magnesiochromite (MgCr2O4); r2SCAN meta-GGA (remark: not the ground state); conventional cell volume (56 atoms): 583.9 Å³
Hf2AlSiGe (space group Cm); HSE06 hybrid DFT; cell volume V: 172.0 Å³; number of atoms in the cell: 10; volume per atom: 17.20 Å³